Computed values

Calculations on Ti2Cl3Br3 in Amm2 (+3% (010) biaxial strain, out-of-plane dimension fixed) with PBEsol+DMFT yield an electronic heat capacity coefficient γ of 44.624 mJ/(mol K²).

With DFT-r2SCAN, we obtain for CuAl2 alloyed with Zn at 6 of 16 Al positions (remark: it fails the test of stability) a volume change on forming from the elements of 1.11 %, a heat of formation of -0.0841 eV/atom and an energy above competing phases of 0.076 eV/atom.